According to SCAN, K2PtS2 (potassium platinum sulfide) in Cmc2_1 has a calculated band gap Eg of 1.61 eV. According to r2SCAN meta-GGA, the (1 1 0) surface plane of KBaGdWO6 in F-43m has a surface energy γ of 1.16 J/m². According to HSE06 + spin-orbit coupling, the AlAsSb (37.5% Sb)/Al0.25Ga0.75As0.375Sb0.625 heterojunction, coherently strained to (001)-oriented InP has a valence band step from the second layer to the first layer of -0.531 eV and a calculated energy gap of the first layer of 1.523 eV. At the r2SCAN+rVV10 level, YAgTe2 (yttrium silver telluride) in P3m1 shows an average vibrational frequency of the silver atoms of 76 1/cm, an average vibrational frequency of the yttrium atoms of 122 1/cm and an average vibrational frequency of the tellurium atoms of 103 1/cm. According to r2SCAN meta-GGA, Cl_i diffusion in tetragonal SnO (singly negative) (remark: this method missed its lab check) has a barrier height for (0 0 1) in-plane migration of 0.07 eV. At the r2SCAN meta-GGA level, the Se(3d) photoemission peak of PdSe (palladium selenide) in P4_2/m (reference: 2H-NbSe2, in space group 194) shows a binding energy EB (EF = 0) of 53.90 eV, a binding energy shift ΔEB of 0.80 eV, an initial-state contribution to the core-level shift of 0.65 eV and a final-state screening contribution to the chemical shift of 0.15 eV. According to SOGGA, beta-PbO2 ([100] axis strained by +1.5%, remaining dimensions unchanged) has a strain energy of 1.062 meV per atom and a uniaxial tensile stress (negative in compression) of 2.038 GPa. According to r2SCAN meta-GGA, intermetallic V2AuAl in P4/mmm has a formation enthalpy of -0.37 eV per atom.